Computed values

Ga5P2As3 (space group C2) was studied in PBEsol, where its lowest optical phonon at the zone centre (negative if imaginary) equals 93.10 cm⁻¹.
Within HSE06, CuCdAlS3 (space group Cm) (-1% biaxial strain in the (001) plane) is found to have a lowest optical phonon at the zone centre (negative if imaginary) of 60.48 cm⁻¹.
WCoCu (space group Imm2) (same cell size and shape as WCoPt) was studied in PET-OMat-S (machine-learned potential), where its lowest optical phonon at the zone centre (negative if imaginary) equals 110.2 cm⁻¹.
Within HSE06, Ta5Cu (space group Cmmm) is found to have a lowest optical phonon at the zone centre (negative if imaginary) of 78.76 cm⁻¹.
VMo (space group P4/nmm) was studied in MACE-MPA-0 (machine-learned potential), where its lowest optical phonon at the zone centre (negative if imaginary) equals 157.1 cm⁻¹.
CaAuAs (space group P63mc) was studied in SevenNet-l3i5 (machine-learned potential), where its lowest optical phonon at the zone centre (negative if imaginary) equals 38.99 cm⁻¹.
NaScAg2Cl6 (space group R3) (biaxially strained by +1.5% in the (0001) plane) was studied in PBEsol, where its lowest optical phonon at the zone centre (negative if imaginary) equals 32.32 cm⁻¹, its mean electronic relative permittivity equals 3.863, its long-wavelength refractive index (mean over directions) equals 1.966 and its birefringence (extraordinary less ordinary index) equals -0.052.
InAlP2 (space group P-4m2) (biaxially strained by +1.5% in the (100) plane) was studied in PBEsol, where its lowest optical phonon at the zone centre (negative if imaginary) equals 60.81 cm⁻¹.